UHfN2 (uranium hafnium nitride) (R-3m, No. 166) by r2SCAN => volume of the unit cell (hexagonal axes) 157.0 Å³, number of atoms in the cell 12
Mn3FeSnAs (manganese iron tin arsenide) (Pmm2, No. 25) by r2SCAN => volume of the unit cell 98.52 Å³, number of formula units Z 1
Mg2ZnCdO4 (magnesium zinc cadmium oxide) (I-4, No. 82) by LDA => volume of the unit cell 200.7 Å³, number of formula units Z 2
CaCo3Sn4O12 (calcium cobalt tin oxide) (Im-3, No. 204) by PBE+U => volume of the unit cell 476.0 Å³, number of formula units Z 2, volume per atom 11.90 Å³
NiZr6N4 (nickel zirconium nitride) (Cmcm, No. 63) by r2SCAN => volume of the unit cell 613.4 Å³, number of formula units Z 4
intermetallic Mg3In (P63/mmc, No. 194) by HISS => volume of the unit cell (8 atoms) 179.4 Å³
intermetallic AgAu4Zn (C2/m, No. 12) by r2SCAN => volume of the unit cell (Z = 2) 203.3 Å³
Ti3MgN2 (titanium magnesium nitride) (P63/mmc, No. 194) by PBEsol => volume of the unit cell (Z = 2) 152.2 Å³, volume per atom 12.69 Å³
CsHoZnTe3 (cesium holmium zinc telluride) (Cmcm, No. 63) by LAK => volume of the unit cell (Z = 4) 909.6 Å³, volume per atom 37.90 Å³
Y2Zn2O5 (P-3m1) by r2SCAN => volume of the unit cell (Z = 1) 114.5 Å³
InAl2Ga3PAs5 (Cm, No. 8) by r2SCAN => volume of the unit cell (24 atoms) 558.2 Å³
Gd2WO6 (P212121) by r2SCAN => volume of the unit cell (Z = 4) 484.2 Å³, volume per atom 13.45 Å³
Ba2ZrPbO6 (barium zirconium lead oxide) (P4/mmm, No. 123) by PBEsol => volume of the unit cell (10 atoms) 150.6 Å³
intermetallic Pd2AgBi (P4/mmm, No. 123) by r2SCAN => volume of the unit cell (Z = 1) 73.44 Å³
GeS (Fm-3m) by rVV10 => volume of the unit cell 167.1 Å³, number of atoms in the cell 8
RbCd2AsSe (I-4m2, No. 119) by PBE => volume of the unit cell (10 atoms) 350.2 Å³
NbWTaSi6 (niobium tungsten tantalum silicide) (Fmm2, No. 42) by MACE-MPA-0 (machine-learned potential) => volume of the unit cell 508.0 Å³, number of atoms in the cell 36, volume per atom 14.11 Å³
ordered Zn0.25Cd0.75Te (Amm2, No. 38) by PBEsol => volume of the unit cell 549.0 Å³, number of atoms in the cell 16
Hg2Mg2S3Te (Cm, No. 8) by PBEsol => volume of the unit cell 420.1 Å³, number of formula units Z 2
Ga2AsTe (R-3m) by r2SCAN => volume of the unit cell (hexagonal axes, 12 atoms) 261.0 Å³
intermetallic CoNi4Cu2 (C2/m, No. 12) by HSE06 (remark: doubtful: the cell isn't fully relaxed) => volume of the unit cell 163.2 Å³, number of atoms in the cell 14
Zn2STe (R3m, No. 160) by PBEsol => volume of the unit cell (hexagonal axes) 281.7 Å³, number of formula units Z 3
intermetallic Fe2RuIr9 (P4/mmm, No. 123) by r2SCAN => volume of the unit cell 166.6 Å³, number of atoms in the cell 12, volume per atom 13.88 Å³
AmSF (P4/nmm) by r2SCAN => volume of the unit cell (6 atoms) 105.6 Å³, volume per atom 17.60 Å³